Computed values

Task: estimate the DFT-r2SCAN result for the 193Ir Mössbauer spectrum of Ca2Ir4GaSi3 (P-4m2).
Answer: mean isomer shift against Ir metal 0.74 mm/s

Task: estimate the DFT-r2SCAN result for the Li₂GeO₃ (100) surface (Cmc2₁) (Li termination above O).
Answer: surface energy 0.66 J/m²

Q: What does r2SCAN+rVV10 give for MgGa2S4 (R-3m)?
A: The exfoliation energy is 15.9 meV/Å², the exfoliation energy is 27 meV/atom, the layer ionisation energy is 5.77 eV, the layer electron affinity is 3.92 eV and the layer thickness between outermost nuclei is 9.06 Å.

Task: estimate the r2SCAN with HSE06 band edges result for a V_{Ag} center in Ag₁₀Si₃S₁₁ (P1̄) (site 2i at 0.39 0.97 0.3, in the growth that favours it most).
Answer: formation energy with Fermi level at valence band top (charge 0) 0.65 eV and formation energy with Fermi level at valence band top (charge -1) 0.81 eV

Q: What does r2SCAN + SOC give for conduction electrons in AlAg₂F₅ (Immm)?
A: The Seebeck coefficient at 900 K (doping 1e+18 per cm³) is -567 μV/K, the Seebeck coefficient at 900 K (doping 1e+19 per cm³) is -370 μV/K and the Seebeck coefficient at 900 K (doping 1e+20 per cm³) is -183 μV/K.

Task: estimate the HISS result for Fe₂YSiP (I4mm).
Answer: density of states within about 0.2 eV of the Fermi level 0.272 states/eV per atom, shear modulus (Hill average) 132.9 GPa, Young's modulus (Hill average) 315.0 GPa, elastic constant C11 396.0 GPa, elastic constant C12 83.43 GPa and elastic constant C13 83.77 GPa

Task: estimate the DFT-r2SCAN result for Sc2Mn12Si7 (P-6).
Answer: resistivity times mean free path along worst axis 66.4 ×10⁻¹⁶ Ω m² and spin polarisation of current -6 %

Task: estimate the DFT-r2SCAN result for Sr2ZnGe3 (Fmmm).
Answer: colour CIELAB (L*) 68, colour CIELAB (a*) -1, colour CIELAB (b*) -9 and colour CIELAB (C*) 9